1. orthorhombic IrNi2 (No. 63): r2SCAN+rVV10 volume of the unit cell (12 atoms) 141.2 Å³, volume per atom 11.77 Å³
2. tetragonal AsCsSe4Zn (No. 82): r²SCAN volume of the unit cell 472.6 Å³, number of atoms in the cell 14
3. orthorhombic ordered BeSn0.5Ge0.5P2 (No. 17): r²SCAN volume of the unit cell (16 atoms) 299.0 Å³, volume per atom 18.69 Å³
4. rhombohedral Bi2O6Te (No. 148): r2SCAN+D3 volume of the unit cell (hexagonal axes) 405.3 Å³, number of formula units Z 3